DFT results

With r2SCAN+rVV10, we obtain for Mn3Pt12Ga [P4/mmm] (remark: doubtful) a total spin moment ms of the cell of 13.41 Bohr magnetons.
Calculations on carbon on the nitrogen site (site 1 of 4) in GaAl₆N₇ [#44] (14.3% C doping) with WC (remark: doubtful) yield a total spin moment ms of the cell of 0.249 Bohr magnetons and a max. atomic spin moment ms of 0.124 Bohr magnetons.
Calculations on Nb substituting for Si in SrSiO3 [Pm-3m] (1 in 8) with optB86b-vdW yield a total spin moment ms of the cell of 0.998 Bohr magnetons and a max. atomic spin moment ms of 0.767 Bohr magnetons.
With LDA, we obtain for Pt substituting for In in In2Si2O7 [C2/m] (1 in 6) a total spin moment ms of the cell of 1 Bohr magnetons and a max. atomic spin moment ms of 0.615 Bohr magnetons.